Mg2Al2Po5 (P-3m1), (0001) surface by band alignment in G0W0 (on r²SCAN's bands) => ionisation energy of the most stable surface (G₀W₀) 4.79 eV, depth of the G0W0 quasiparticle conduction band edge below the vacuum level 4.36 eV
GaInSeS2 (#164), (0001) surface by band alignment in G0W0 (on r²SCAN's bands) (remark: about 1.8 eV more on a face of like energy) => ionisation energy of the most stable surface (G₀W₀) 6.30 eV, depth of the G0W0 quasiparticle conduction band edge below the vacuum level 4.10 eV
YTl2Cs6Te4F23 (#10), (1 1 0) surface by band alignment in G0W0 (on r²SCAN's bands) (remark: from the mean of two faces 0.3 eV apart; a learned potential puts a cut that couldn't be used 0.14 J/m² lower; the crystal distorts in a learned potential) => ionisation energy of the most stable surface (G₀W₀) 6.40 eV, depth of the G0W0 quasiparticle conduction band edge below the vacuum level 1.20 eV